r2SCAN+D3(BJ)+SOC predicts that η-AuSn<sub>4</sub> (Ccce) has a unit-cell volume of 497.6 Å³ and a number of formula units Z of 4.
HSE06 predicts that hexagonal HfTiNS (P6<sub>3</sub>mc) has a unit-cell volume of 105.5 Å³ and a number of atoms in the cell of 8.